DFT results

At the DFT (r2SCAN) level, NiRuIr2 [P4/mmm] shows a convex hull distance ΔE_hull of 40 meV/atom, a cohesive energy of 6.30 eV atom⁻¹, a total density of states (TDOS) at E_F of 1.17 per eV per atom, a bare electronic specific heat coefficient γ of 11.04 mJ/(mol K²), a mass per unit volume of 17.14 g/cm³ and an E_form (SOC) of -0.007 eV atom⁻¹. At the DFT (r2SCAN) level, strontiofluorite (strontium fluoride) (SrF2) (started as Pnma) shows an average linear CTE at 300 K of 16.42 ppm/K, a Grüneisen parameter at 300 K of 1.611 and an isobaric heat capacity C_p at T = 300 K of 69.27 J/(mol K). Experiment gives SrF2 (Fm-3m) a linear thermal expansion coefficient of 18.4 10⁻⁶/K (293 K), a Grüneisen parameter of 1.62 (CaF2 structure, thermodynamic) and a heat capacity of 69.9 J/(mol K) (polycrystal, cast).